With r2SCAN+rVV10, we obtain for tetragonal SnCdTl2Te4 (I-42m) a static εr of 28.3.
Calculations on tetragonal CuLaOS (P4/nmm) (+3% uniaxial strain along [110], other dimensions held) with GGA-PBEsol yield a static εr of 24.2.
Calculations on hexagonal SnCuLa3S7 (P63) with r²SCAN yield a static εr of 16.3.
Calculations on orthorhombic AuCsP (Cmce) with r2SCAN+rVV10 yield a static εr of 9.3.